C$_5$H$_4$I$_2$OS$_2$ [C2/c] was studied in r2SCAN+D3(BJ), where its cell volume (56 atoms) equals 904.1 Å³ and its volume per atom equals 16.14 Å³.